We ran DFT-r2SCAN on KAlF4 in P21/m (at 300 K) and found that its median velocity of phonons carrying heat along the best-conducting direction is 2.7 km/s and its median lifetime of heat-carrying phonons along the direction of highest thermal conductivity is 1.1 ps.
When monoclinic Ca3 Co2 O14 Si4 in Cm, monoclinic is calculated with r2SCAN+U, the electron effective mass for density of states calculations is 19 mₑ, the effective conduction band density of states (300 K) is 2.1e+21 cm^-3, the energy distance to the next-lowest conduction band with the same spin orientation is 0.66 eV, the effective mass of a hole (m*h) is 5.5 mₑ, the mdh* is 7.1 mₑ and the effective density of states at the valence band edge at 300 K is 4.8e+20 cm^-3.
When rhombohedral Ti2O3(0001)/trigonal HfTe2(0001) is calculated with r2SCAN+rVV10, the work of separation is 0.75 J m-2, the shortest interatomic distance across the interface is 2.68 Å and the Φ(Ti2O3) − Φ(HfTe2) is -0.12 eV.
We ran r2SCAN with HSE06 band edges on aluminum on the tin site in orthorhombic strontium orthostannate (Sr2SnO4) in Cmce, orthorhombic (remark: further charges may be stable) and found that its E_ZPL (electron capture, initial charge 0) is 3.13 eV, its Franck–Condon shift for electron capture at charge 0 is 1.26 eV, its mean phonon energy ħω for electron capture at q = 0 is 51 meV, its Huang–Rhys factor S (lower bound, electron capture, q = 0) is 24.6, its classical electron capture barrier for charge state 0 is 0.69 eV and its PL peak position for radiative electron capture by the 0 charge state is 1.86 eV.